Simulation summary

crystal & symmetry & method & ω_max [cm^-1] & ωLO,max at Γ [cm^-1] & average phonon wavenumber [cm^-1] & Debye temperature θD from the average phonon frequency [K] & width of the largest phonon bandgap [cm^-1] & vibrational zero-point energy [meV per atom] \\
\hline
Ba3V4O13 & C2/c & r²SCAN & 986 & 986 & 366 & 701 & 153 & 68.0 \\
rubidium selenate (Rb2SeO4) & Pnma & r²SCAN & 909 & 909 & 302 & 579 & 405 & 56.1 \\